DFT results

With r2SCAN+rVV10, we obtain for K2LiP (Cmcm) a size of the Li NMR quadrupolar coupling CQ of 0.484 MHz, a highest NQR transition frequency for Li of 0.242 MHz, a Vzz at the P nucleus of 1.29 ×10²¹ V/m² and a quadrupole asymmetry parameter for phosphorus of 0.25. Calculations on BaCuZn2 (R3m) with r²SCAN yield a size of the Cu NMR quadrupolar coupling CQ of 31.6 MHz and a highest NQR transition frequency for Cu of 15.8 MHz.